Calculated properties

NiAgBi2 [P-3m1]
functional: r²SCAN
Ni 3d PDOS at E_F (states/eV/Ni atom): 0.40
Ag 4d PDOS at E_F (states/eV/Ag atom): 0.046
Bi 6s PDOS at E_F (states/eV/Bi atom): 0.032
Bi 6p PDOS at E_F (states/eV/Bi atom): 0.39

Ba4SnSbO [Cmcm, orthorhombic]
functional: r²SCAN+rVV10
Ba 5d PDOS at E_F (states/eV/Ba atom): 0.21
Sn 5s PDOS at E_F (states/eV/Sn atom): 0.014
Sn 5p PDOS at E_F (states/eV/Sn atom): 1.80
Sb 5s PDOS at E_F (states/eV/Sb atom): 0.002
Sb 5p PDOS at E_F (states/eV/Sb atom): 0.17
O 2p PDOS at E_F (states/eV/O atom): 0.014

La12Rh2Ir5 [C2/m, monoclinic]
functional: r²SCAN
La 5d PDOS at E_F (states/eV/La atom): 0.84
La 4f PDOS at E_F (states/eV/La atom): 0.074
Rh 4d PDOS at E_F (states/eV/Rh atom): 0.13
Ir 5d PDOS at E_F (states/eV/Ir atom): 0.17

Nb5Ge2Sb [I4/mcm, tetragonal]
functional: r²SCAN
Nb 4d PDOS at E_F (states/eV/Nb atom): 0.74
Ge 4s PDOS at E_F (states/eV/Ge atom): 0.005
Ge 4p PDOS at E_F (states/eV/Ge atom): 0.10
Sb 5s PDOS at E_F (states/eV/Sb atom): 0.010
Sb 5p PDOS at E_F (states/eV/Sb atom): 0.068

LaAg2TeO6 [P2_1/c, monoclinic]
functional: r²SCAN
Ag 4d PDOS at E_F (states/eV/Ag atom): 0.44
La 5d PDOS at E_F (states/eV/La atom): 0.018
La 4f PDOS at E_F (states/eV/La atom): 0.008
Te 5s PDOS at E_F (states/eV/Te atom): 0.001
Te 5p PDOS at E_F (states/eV/Te atom): 0.008
O 2p PDOS at E_F (states/eV/O atom): 0.19

CrFe6Al5 [Cmmm, orthorhombic]
functional: r²SCAN
Cr 3d PDOS at E_F (states/eV/Cr atom): 0.88
Fe 3d PDOS at E_F (states/eV/Fe atom): 0.72
Al 3p PDOS at E_F (states/eV/Al atom): 0.12

AgGaAl4 [P2/c, monoclinic]
functional: r²SCAN
Ag 4d PDOS at E_F (states/eV/Ag atom): 0.072
Ga 4s PDOS at E_F (states/eV/Ga atom): 0.13
Ga 4p PDOS at E_F (states/eV/Ga atom): 0.22
Al 3p PDOS at E_F (states/eV/Al atom): 0.25

Pu2TcIn [P4/mmm, tetragonal]
functional: r²SCAN
Pu 6d PDOS at E_F (states/eV/Pu atom): 0.42
Pu 5f PDOS at E_F (states/eV/Pu atom): 1.46
Tc 4d PDOS at E_F (states/eV/Tc atom): 0.32
In 5s PDOS at E_F (states/eV/In atom): 0.047
In 5p PDOS at E_F (states/eV/In atom): 0.40

Sc3Cu2Zn3 [P-62m]
functional: r²SCAN
Sc 3d PDOS at E_F (states/eV/Sc atom): 1.15
Cu 3d PDOS at E_F (states/eV/Cu atom): 0.090
Zn 3d PDOS at E_F (states/eV/Zn atom): 0.009

ScNb4Te8 [P63/mmc]
functional: r²SCAN+rVV10
Sc 3d PDOS at E_F (states/eV/Sc atom): 0.30
Nb 4d PDOS at E_F (states/eV/Nb atom): 0.95
Te 5s PDOS at E_F (states/eV/Te atom): 0.008
Te 5p PDOS at E_F (states/eV/Te atom): 0.11

U2Re2C3 [C2/m, monoclinic]
functional: r²SCAN
U 6d PDOS at E_F (states/eV/U atom): 0.16
U 5f PDOS at E_F (states/eV/U atom): 0.98
Re 5d PDOS at E_F (states/eV/Re atom): 0.38
C 2p PDOS at E_F (states/eV/C atom): 0.079

Ba2In6Ga3 [P-62m]
functional: r²SCAN
Ba 5d PDOS at E_F (states/eV/Ba atom): 0.56
In 5s PDOS at E_F (states/eV/In atom): 0.10
In 5p PDOS at E_F (states/eV/In atom): 0.29
Ga 4s PDOS at E_F (states/eV/Ga atom): 0.082
Ga 4p PDOS at E_F (states/eV/Ga atom): 0.18

LaNi3Cu2 [P6/mmm]
functional: r²SCAN
La 5d PDOS at E_F (states/eV/La atom): 0.42
La 4f PDOS at E_F (states/eV/La atom): 0.039
Ni 3d PDOS at E_F (states/eV/Ni atom): 0.66
Cu 3d PDOS at E_F (states/eV/Cu atom): 0.086

Ag4ICl8 [C2/m, monoclinic]
functional: r²SCAN+rVV10
Ag 4d PDOS at E_F (states/eV/Ag atom): 0.55
I 5p PDOS at E_F (states/eV/I atom): 0.015
Cl 3p PDOS at E_F (states/eV/Cl atom): 0.35

TiRh4Zn2Si [P4/mmm, tetragonal]
functional: r²SCAN
Ti 3d PDOS at E_F (states/eV/Ti atom): 0.41
Rh 4d PDOS at E_F (states/eV/Rh atom): 0.24
Zn 3d PDOS at E_F (states/eV/Zn atom): 0.005
Si 3p PDOS at E_F (states/eV/Si atom): 0.15

La4Au2In5 [P2/m, monoclinic]
functional: r²SCAN
La 5d PDOS at E_F (states/eV/La atom): 1.02
La 4f PDOS at E_F (states/eV/La atom): 0.12
Au 5d PDOS at E_F (states/eV/Au atom): 0.059
In 5s PDOS at E_F (states/eV/In atom): 0.041
In 5p PDOS at E_F (states/eV/In atom): 0.50

CoThI [P-3m1, trigonal]
functional: r²SCAN+rVV10
Co 3d PDOS at E_F (states/eV/Co atom): 0.16
Th 6d PDOS at E_F (states/eV/Th atom): 0.31
Th 5f PDOS at E_F (states/eV/Th atom): 0.096
I 5p PDOS at E_F (states/eV/I atom): 0.041

Ni4PdCu7 [P-1, triclinic]
functional: r²SCAN
Ni 3d PDOS at E_F (states/eV/Ni atom): 1.36
Pd 4d PDOS at E_F (states/eV/Pd atom): 0.33
Cu 3d PDOS at E_F (states/eV/Cu atom): 0.15

EuNi2SiP [I4mm, tetragonal]
functional: r²SCAN
Eu 5d PDOS at E_F (states/eV/Eu atom): 0.42
Eu 4f PDOS at E_F (states/eV/Eu atom): 1.21
Ni 3d PDOS at E_F (states/eV/Ni atom): 0.59
Si 3p PDOS at E_F (states/eV/Si atom): 0.29
P 3p PDOS at E_F (states/eV/P atom): 0.21

Cs2EuV4O12 [P4/mmm]
functional: r²SCAN
Eu 5d PDOS at E_F (states/eV/Eu atom): 0.052
Eu 4f PDOS at E_F (states/eV/Eu atom): 4.81
V 3d PDOS at E_F (states/eV/V atom): 0.57
O 2p PDOS at E_F (states/eV/O atom): 0.056

shandite-type Rh3Pb2S2
functional: r²SCAN
Rh 4d PDOS at E_F (states/eV/Rh atom): 0.73
Pb 6s PDOS at E_F (states/eV/Pb atom): 0.17
Pb 6p PDOS at E_F (states/eV/Pb atom): 0.14
S 3p PDOS at E_F (states/eV/S atom): 0.27

HfAsTe [Immm, orthorhombic]
functional: r²SCAN
Hf 5d PDOS at E_F (states/eV/Hf atom): 0.13
As 4s PDOS at E_F (states/eV/As atom): 0.007
As 4p PDOS at E_F (states/eV/As atom): 0.086
Te 5s PDOS at E_F (states/eV/Te atom): 0.001
Te 5p PDOS at E_F (states/eV/Te atom): 0.13

Ta2Cr3B4 [P2_1/c, monoclinic]
functional: r²SCAN
Ta 5d PDOS at E_F (states/eV/Ta atom): 0.34
Cr 3d PDOS at E_F (states/eV/Cr atom): 1.10
B 2p PDOS at E_F (states/eV/B atom): 0.072

Ca2IrSb2 [C2/m]
functional: r²SCAN+rVV10
Ca 3d PDOS at E_F (states/eV/Ca atom): 0.31
Ir 5d PDOS at E_F (states/eV/Ir atom): 0.61
Sb 5s PDOS at E_F (states/eV/Sb atom): 0.029
Sb 5p PDOS at E_F (states/eV/Sb atom): 0.35

Pd3PtAu12 [P4/mmm, tetragonal]
functional: r²SCAN
Pd 4d PDOS at E_F (states/eV/Pd atom): 0.23
Pt 5d PDOS at E_F (states/eV/Pt atom): 0.34
Au 5d PDOS at E_F (states/eV/Au atom): 0.15

Hf2Ni5Cu2 [C2/m, monoclinic]
functional: r²SCAN
Hf 5d PDOS at E_F (states/eV/Hf atom): 0.60
Ni 3d PDOS at E_F (states/eV/Ni atom): 0.47
Cu 3d PDOS at E_F (states/eV/Cu atom): 0.17

Ni4AlSi3 [R3, rhombohedral]
functional: r²SCAN
Ni 3d PDOS at E_F (states/eV/Ni atom): 0.26
Al 3p PDOS at E_F (states/eV/Al atom): 0.15
Si 3p PDOS at E_F (states/eV/Si atom): 0.15

Fe2PtCu [Pmmn, orthorhombic]
functional: r²SCAN
Fe 3d PDOS at E_F (states/eV/Fe atom): 0.61
Pt 5d PDOS at E_F (states/eV/Pt atom): 0.22
Cu 3d PDOS at E_F (states/eV/Cu atom): 0.10

Ba12PtAu6 [R-3, rhombohedral]
functional: r²SCAN
Ba 5d PDOS at E_F (states/eV/Ba atom): 0.90
Pt 5d PDOS at E_F (states/eV/Pt atom): 0.042
Au 5d PDOS at E_F (states/eV/Au atom): 0.025

Sc6Ir7Al16 [Fm-3m, cubic]
functional: r²SCAN
Sc 3d PDOS at E_F (states/eV/Sc atom): 1.01
Ir 5d PDOS at E_F (states/eV/Ir atom): 0.29
Al 3p PDOS at E_F (states/eV/Al atom): 0.25

Mn2Ni3Rh3 [Pmmm, orthorhombic]
functional: r²SCAN
Mn 3d PDOS at E_F (states/eV/Mn atom): 0.42
Ni 3d PDOS at E_F (states/eV/Ni atom): 0.64
Rh 4d PDOS at E_F (states/eV/Rh atom): 1.12

Sr3Ag4Sn4 [Immm, orthorhombic]
functional: r²SCAN
Sr 4d PDOS at E_F (states/eV/Sr atom): 0.47
Ag 4d PDOS at E_F (states/eV/Ag atom): 0.066
Sn 5s PDOS at E_F (states/eV/Sn atom): 0.052
Sn 5p PDOS at E_F (states/eV/Sn atom): 0.67